Computed values

* 1T-ZrS2: PBE+D3 cell volume V (Z = 1) 65.43 Å³, volume per atom 21.81 Å³
* rhombohedral LiSr3TaO6 (lithium strontium tantalum oxide) (No. 167): DFT (r2SCAN) cell volume V (hexagonal axes, Z = 6) 931.3 Å³
* CaMg2P2O8 (P-3): MACE-MPA-0 (machine-learned potential) cell volume V (13 atoms) 179.9 Å³
* B2 AlNi: DFT (PBEsol) cell volume V 23.43 Å³, number of formula units Z 1, volume per atom 11.72 Å³